DFT results

Cu2GeS3 (Imm2), -0.75% uniaxial strain along [010] | DFT (PBEsol) | lowest optical-branch frequency at the BZ center (negative for an imaginary mode) 67.99 1/cm
InGa3PSb3 (Amm2, no. 38) | PET-MAD-S 1.6 (machine-learned potential) | lowest optical-branch frequency at the BZ center (negative for an imaginary mode) 47.12 1/cm
ordered Sn0.25Si0.75 (P-4m2, no. 115), at 1 GPa | DFT (PBEsol) | lowest optical-branch frequency at the BZ center (negative for an imaginary mode) 85.51 1/cm | lattice thermal conductivity at 300 K, averaged over x, y and z 48.97 W/m-K | phonon thermal conductivity κph in the plane normal to c at 300 K 54.08 W/m-K | lattice contribution to the c-axis thermal conductivity at 300 K 38.76 W/m-K | orientation-averaged phonon thermal conductivity at 300 K for isotopically pure material 54.75 W/m-K
CsIF6 (R-3), -1% biaxial strain in the (10-10) plane | DFT (PBEsol) | lowest optical-branch frequency at the BZ center (negative for an imaginary mode) 26.93 1/cm | direction-averaged optical dielectric constant 2.377 | direction-averaged n(0) 1.542
Sc-Ni-Zn compound Sc2NiZn (Amm2, no. 38), on the lattice of Y2NiZn | DFT (PBEsol) | lowest optical-branch frequency at the BZ center (negative for an imaginary mode) 69.99 1/cm
Ba2Ag5LaSe5S (Cm, no. 8), +1% biaxial strain in the (010) plane | DFT (PBEsol) | lowest optical-branch frequency at the BZ center (negative for an imaginary mode) 34.66 1/cm
zinc lead arsenide (ZnPbAs2) (I-42d, no. 122) | DFT (PBEsol) (remark: metallic, and in good metals electrons carry most of the heat; the lattice part leaves out scattering by electrons, so may be too high) | lowest optical-branch frequency at the BZ center (negative for an imaginary mode) 45.64 1/cm | lattice thermal conductivity at 300 K, averaged over x, y and z 7.571 W/m-K | phonon thermal conductivity κph in the plane normal to c at 300 K 7.571 W/m-K | lattice contribution to the c-axis thermal conductivity at 300 K 7.571 W/m-K | orientation-averaged phonon thermal conductivity at 300 K for isotopically pure material 7.616 W/m-K
ZrTiCo2Cu2In2 (P-4m2, no. 115), -0.8% biaxial strain in the (110) plane | r2SCAN meta-GGA | lowest optical-branch frequency at the BZ center (negative for an imaginary mode) 61.99 1/cm
Sc-Pd-Ag compound Sc2PdAg (Fm-3m, no. 225) | r2SCAN meta-GGA | lowest optical-branch frequency at the BZ center (negative for an imaginary mode) 63.90 1/cm
Sr-Ca-Pt-Ga compound SrCaPt2Ga (Imm2, no. 44) | HSEsol | lowest optical-branch frequency at the BZ center (negative for an imaginary mode) 87.67 1/cm
Pt3Ag2Cu (P-3m1), +2% uniaxial strain along [11-20], other dimensions held | DFT (PBEsol) | lowest optical-branch frequency at the BZ center (negative for an imaginary mode) 33.73 1/cm
Ti-Pd compound TiPd7 (I4/mmm, no. 139), +1.2% biaxial strain in the (100) plane | r2SCAN meta-GGA | lowest optical-branch frequency at the BZ center (negative for an imaginary mode) 95.14 1/cm
InSbSSe2 (P3m1, no. 156) | DFT-LDA | lowest optical-branch frequency at the BZ center (negative for an imaginary mode) 43.92 1/cm
ordered Li0.5Na0.5Cl (I-42d, no. 122) | r2SCAN meta-GGA | lowest optical-branch frequency at the BZ center (negative for an imaginary mode) 79.20 1/cm | direction-averaged optical dielectric constant 2.216 | direction-averaged n(0) 1.488 | optical birefringence (extraordinary minus ordinary) 0.000
hexagonal MgB2, +1.5% uniaxial strain along [11-20] | DFT (PBEsol) | lowest optical-branch frequency at the BZ center (negative for an imaginary mode) 331.2 1/cm
barium titanium nitride (BaTiN2) (P4/nmm, no. 129) | DFT-LDA | lowest optical-branch frequency at the BZ center (negative for an imaginary mode) 84.36 1/cm
Fe-Rh-Ni compound Fe7RhNi2 (P3m1, no. 156) | PET-OMat-S (machine-learned potential) | lowest optical-branch frequency at the BZ center (negative for an imaginary mode) 50.94 1/cm
LiAg3 (Pm-3m) | PET-MAD-S 1.6 (machine-learned potential) | lowest optical-branch frequency at the BZ center (negative for an imaginary mode) 77.71 1/cm
zinc indium gallium oxide (Zn4InGaO7) (P63/mmc, no. 194), -2.4% biaxial strain in the (0001) plane | DFT (PBEsol) | lowest optical-branch frequency at the BZ center (negative for an imaginary mode) 23.74 1/cm
HfMo2C2N (P3m1) | PET-OMat-S (machine-learned potential) | lowest optical-branch frequency at the BZ center (negative for an imaginary mode) 82.48 1/cm
AgBiSTe (R3m, no. 160), on the lattice of NaBiSTe | DFT (PBEsol) | lowest optical-branch frequency at the BZ center (negative for an imaginary mode) 44.46 1/cm
hexagonal InFeO3 (P63/mmc, no. 194), at 9 GPa | HSE06 hybrid DFT (remark: not the ground state) | lowest optical-branch frequency at the BZ center (negative for an imaginary mode) 81.83 1/cm
calcium phosphide (CaP2) (P21/m, no. 11) | DFT (PBEsol) | lowest optical-branch frequency at the BZ center (negative for an imaginary mode) 101.6 1/cm
ordered ZnSe0.25Te0.75 (Pmm2, no. 25) | r2SCAN meta-GGA | lowest optical-branch frequency at the BZ center (negative for an imaginary mode) 51.22 1/cm | lattice thermal conductivity at 300 K, averaged over x, y and z 11.15 W/m-K | orientation-averaged phonon thermal conductivity at 300 K for isotopically pure material 11.56 W/m-K
NaAgCdGeSe4 (I-4), +0.5% uniaxial strain along [100] | HSE06 hybrid DFT | lowest optical-branch frequency at the BZ center (negative for an imaginary mode) 33.65 1/cm
LuAuSSe (R-3m, no. 166) | DFT (PBEsol) | lowest optical-branch frequency at the BZ center (negative for an imaginary mode) -73.74 1/cm
Bi2SSeTe (P21/m, no. 11) | rVV10 | lowest optical-branch frequency at the BZ center (negative for an imaginary mode) 36.76 1/cm
InAlGa2TeSe3 (Cm, no. 8), +1.6% biaxial strain in the (100) plane, other dimensions held | rVV10 | lowest optical-branch frequency at the BZ center (negative for an imaginary mode) 44.44 1/cm
MnFe5P (P4/mmm) | r2SCAN meta-GGA (remark: doubtful: it relaxed to a cell whose proportions differ from the given one's by over 8%) | lowest optical-branch frequency at the BZ center (negative for an imaginary mode) 127.6 1/cm
BePb4S3Se2 (I4/mmm, no. 139) | DFT (PBEsol) | lowest optical-branch frequency at the BZ center (negative for an imaginary mode) -310.4 1/cm
zirconium ruthenium silicide (ZrRuSi2) (R-3m, no. 166), on the lattice of ZrCoSi2 | r2SCAN meta-GGA | lowest optical-branch frequency at the BZ center (negative for an imaginary mode) 190.7 1/cm
stannite Cu2ZnGeS4 (I-42m, no. 121), +2.4% uniaxial strain along [001] | HISS | lowest optical-branch frequency at the BZ center (negative for an imaginary mode) 86.77 1/cm